Computed values

formula  space group  method  result
Sr2Ca4As3F2  I4/mmm  DFT (r2SCAN)  hull distance 64 meV per atom; cohesive energy per atom 4.08 eV per atom; electronic density of states at the Fermi level N(E$_F$) 0.30 per eV per atom; band-structure Sommerfeld coefficient γ$_{band}$ 7.8 mJ/(mol K²); density 3.79 g/cc
Heusler NbCo$_2$Al  Fm-3m  PBEsol+DMFT  γ 25.556 mJ/(mol K²)
Ti$_6$FeTe$_2$  P-62m  DFT (r2SCAN)  hull distance 51 meV per atom; cohesive energy per atom 4.54 eV per atom; electronic density of states at the Fermi level N(E$_F$) 0.74 per eV per atom; band-structure Sommerfeld coefficient γ$_{band}$ 15.75 mJ/(mol K²); density 6.35 g/cc; heat of formation with spin-orbit effects included -0.389 eV per atom
LaCo$_2$Ga$_5$  Immm  DFT (r2SCAN)  hull distance 25 meV per atom; cohesive energy per atom 3.86 eV per atom; electronic density of states at the Fermi level N(E$_F$) 0.49 per eV per atom; band-structure Sommerfeld coefficient γ$_{band}$ 9.28 mJ/(mol K²); density 7.48 g/cc